Calculated properties

Within SevenNet-0 (machine-learned potential), YSiO (space group R3̄m, rhombohedral) is found to have a c44 of 29.12 GPa, a Poisson's ratio from the Hill-averaged bulk and shear moduli of 0.351, a polycrystalline longitudinal sound velocity of 5.641 km s⁻¹, a transverse acoustic velocity v_T in polycrystalline form of 2.704 km s⁻¹ and a Debye temperature (elastic) of 353.0 K.
Within SevenNet-0 (machine-learned potential), NaLiSeO₄ (space group I4̄, tetragonal) is found to have a c44 of 13.91 GPa, a Poisson's ratio from the Hill-averaged bulk and shear moduli of 0.340, a polycrystalline longitudinal sound velocity of 4.175 km s⁻¹, a transverse acoustic velocity v_T in polycrystalline form of 2.057 km s⁻¹ and a Debye temperature (elastic) of 275.3 K.
Within EAM (force field), Fe₇Co₅PtNi (space group P4mm, tetragonal) (remark: doubtful: it relaxed to a cell whose proportions differ from the given one's by over 8%) is found to have a c44 of 124.1 GPa, a Poisson's ratio from the Hill-averaged bulk and shear moduli of 0.338, a polycrystalline longitudinal sound velocity of 5.364 km s⁻¹, a transverse acoustic velocity v_T in polycrystalline form of 2.651 km s⁻¹ and a Debye temperature (elastic) of 392.9 K.
Within MACE-MPA-0 (machine-learned potential), In5GaSe8 (space group I-4) is found to have a c44 of 9.90 GPa, a Poisson's ratio from the Hill-averaged bulk and shear moduli of 0.364, a polycrystalline longitudinal sound velocity of 2.946 km s⁻¹, a transverse acoustic velocity v_T in polycrystalline form of 1.363 km s⁻¹ and a Debye temperature (elastic) of 150.9 K.
MgTl₂Se₄ (space group R3̄m, rhombohedral) was studied in rVV10, where its c44 equals 7.82 GPa and its Poisson's ratio from the Hill-averaged bulk and shear moduli equals 0.344.
CoIrAg (space group I4mm) was studied in PET-OMat-S (machine-learned potential), where its c44 equals 76.17 GPa, its Poisson's ratio from the Hill-averaged bulk and shear moduli equals 0.297, its polycrystalline longitudinal sound velocity equals 4.154 km s⁻¹, its transverse acoustic velocity v_T in polycrystalline form equals 2.233 km s⁻¹ and its Debye temperature (elastic) equals 305.3 K.
AgCuTl₂S₄ (space group I4̄, tetragonal) was studied in PET-OMAD-S (machine-learned potential), where its c44 equals 27.00 GPa, its Poisson's ratio from the Hill-averaged bulk and shear moduli equals 0.370, its polycrystalline longitudinal sound velocity equals 3.649 km s⁻¹, its transverse acoustic velocity v_T in polycrystalline form equals 1.659 km s⁻¹ and its Debye temperature (elastic) equals 195.0 K.
Within PET-OMat-S (machine-learned potential), Sc₂LaAl₉ (space group R3̄m, rhombohedral) is found to have a c44 of 40.15 GPa, a Poisson's ratio from the Hill-averaged bulk and shear moduli of 0.276, a polycrystalline longitudinal sound velocity of 6.350 km s⁻¹, a transverse acoustic velocity v_T in polycrystalline form of 3.533 km s⁻¹ and a Debye temperature (elastic) of 438.7 K.
Within PET-MAD-S 1.6 (machine-learned potential), TaMoSi₂ (space group R3̄m, rhombohedral) is found to have a c44 of 117.7 GPa, a Poisson's ratio from the Hill-averaged bulk and shear moduli of 0.328, a polycrystalline longitudinal sound velocity of 5.332 km s⁻¹, a transverse acoustic velocity v_T in polycrystalline form of 2.695 km s⁻¹ and a Debye temperature (elastic) of 355.8 K.
platinous oxide (space group P4₂/mmc, tetragonal) was studied in PBEsol, where its c44 equals 39.70 GPa, its Poisson's ratio from the Hill-averaged bulk and shear moduli equals 0.413, its polycrystalline longitudinal sound velocity equals 4.404 km s⁻¹, its transverse acoustic velocity v_T in polycrystalline form equals 1.699 km s⁻¹ and its Debye temperature (elastic) equals 245.7 K.
MgSn₄Se₅ (space group I4/m, tetragonal) was studied in SOGGA, where its c44 equals 14.33 GPa and its Poisson's ratio from the Hill-averaged bulk and shear moduli equals 0.289.
Within PBEsol, Sc₂RuIr (space group Fm3̄m, cubic) is found to have a c44 of 72.58 GPa, a Poisson's ratio from the Hill-averaged bulk and shear moduli of 0.300, a polycrystalline longitudinal sound velocity of 5.297 km s⁻¹, a transverse acoustic velocity v_T in polycrystalline form of 2.829 km s⁻¹ and a Debye temperature (elastic) of 373.2 K.
ordered Ge₀.₁Si₀.₉ (space group I4̄, tetragonal) was studied in PET-OMAD-S (machine-learned potential), where its c44 equals 61.45 GPa, its Poisson's ratio from the Hill-averaged bulk and shear moduli equals 0.257, its H_V (empirical estimate) equals 7.488 GPa, its polycrystalline longitudinal sound velocity equals 7.542 km s⁻¹, its transverse acoustic velocity v_T in polycrystalline form equals 4.312 km s⁻¹ and its Debye temperature (elastic) equals 523.2 K.
Within MACE-MPA-0 (machine-learned potential), La₂Ni₂GeSi (space group P6̄m2, hexagonal) is found to have a c44 of 24.66 GPa, a Poisson's ratio from the Hill-averaged bulk and shear moduli of 0.365, a polycrystalline longitudinal sound velocity of 4.034 km s⁻¹, a transverse acoustic velocity v_T in polycrystalline form of 1.858 km s⁻¹ and a Debye temperature (elastic) of 225.3 K.
Within PET-OMat-S (machine-learned potential), Ir₃Al₃Si (space group R3̄m, rhombohedral) (fixed Co₃Al₃Si cell) is found to have a c44 of 145.4 GPa, a Poisson's ratio from the Hill-averaged bulk and shear moduli of 0.331, a polycrystalline longitudinal sound velocity of 7.073 km s⁻¹, a transverse acoustic velocity v_T in polycrystalline form of 3.552 km s⁻¹ and a Debye temperature (elastic) of 508.8 K.
Within PET-OMat-S (machine-learned potential), CaZrSb (space group P4/nmm) is found to have a c44 of 32.74 GPa, a Poisson's ratio from the Hill-averaged bulk and shear moduli of 0.266, a polycrystalline longitudinal sound velocity of 4.385 km s⁻¹, a transverse acoustic velocity v_T in polycrystalline form of 2.477 km s⁻¹ and a Debye temperature (elastic) of 273.6 K.